Crystal	Space group	Case	Functional	Remark	Electronic specific heat coefficient [mJ/(mol K²)]
Hf₂Mn₃Ir	R3̄m	-3% biaxial strain in the (11-20) plane	PBEsol+DMFT	not the ground state	88.38
cobalt monogermanide (CoGe)	R3̄m	-	PBEsol+DMFT	-	10.918
CaPdSn₂	Cmcm	at 2 GPa	PBEsol+DMFT	-	2.820
Ni₅Ag₄	I4/m	-	PBEsol+DMFT	-	105.39
HfCo3B2	P6/mmm	-	PBEsol+DMFT	-	6.774
Hf₃NbC₂Si₂	P3m1	-	PBEsol+DMFT	-	9.776
CaRu₂P₂	I4/mmm	on the lattice of CaCo2P2	PBEsol+DMFT	-	3.810
Sc2TiZn	P4/mmm	-	PBEsol+DMFT	-	10.844
Ba₂TcS₄	I4/mmm	-	PBEsol+DMFT	-	13.391
RuPd2NiGe2	P-4m2	-	PBEsol+DMFT	-	14.352
titanium monosulfide (TiS)	P6̄m2	+1.6% biaxial strain in the (11-20) plane	PBEsol+DMFT	-	0.784
CaRhCoP₂	I4̄m2	-	PBEsol+DMFT	-	9.625